{"compound": "scandium zirconium tantalum carbide (ScZr3TaC5)", "space_group": "R3m", "system": "(10-110) slab, slab: large", "method": "r²SCAN", "E_ads(F) from r2SCAN [eV]": -1.307}